Computed values

[HSE] HfGe2 in P6222: volume of the unit cell (Z = 3) = 158.3 Å³, volume per atom = 17.59 Å³